Computed values

| Compound | Symmetry | Functional | Result |
|---|---|---|---|
| Ge2 Ni5 Si1 | I4/mmm, #139 | r²SCAN | conventional cell volume (Z = 2) 211.0 Å³ |
| γ-lithium aluminate | - | LAK | conventional cell volume 167.7 Å³; number of atoms in the cell 16 |